| formula | symmetry | theory | result |
|---|---|---|---|
| Cs2CeTe3O12 | R-3m | r²SCAN | hole eff. mass (ab plane) 3.8 m0; hole effective mass along c 1.3 m0 |
| La2Te4O11 | C2/c | r²SCAN | effective mass of holes at 2° to the ab-plane normal 1.1 m0; hole effective mass along [010] 2.7 m0; valence-band hole effective mass at an angle of 2° to a 5.0 m0 |